Task: estimate the r2SCAN with spin–orbit coupling result for conduction-band electrons in Ba2AgScO4 (P4/mmm).
Answer: maximum S²σ/τ at 300 K 13 ×10¹⁰ W/(m K² s), maximum S²σ/τ at 600 K 29 ×10¹⁰ W/(m K² s) and maximum S²σ/τ at 900 K 42 ×10¹⁰ W/(m K² s)

Task: estimate the revTPSS result for Sc2B (P-3m1).
Answer: electronic density of states near the Fermi level (within about 0.2 eV) 1.148 states/eV per atom and Fermi velocity averaged over the Fermi surface 2.039 10⁵ m/s